[r2SCAN with spin–orbit coupling] tetragonal CsSn2Cl5 in I4/mcm, #140: valence-band spin splitting = 0.00 meV, α (VB spin splitting) = 0.00 eV Å, spin splitting of the conduction band = 0.00 meV, CB spin-splitting coefficient α = 0.00 eV Å